DFT results

[r²SCAN] Ti₃Nb₃Ir₂ in Pmm2: heat of formation = -0.6 eV per atom
[r²SCAN] NdHfAl₂ in P3̄m1: heat of formation = -0.4 eV per atom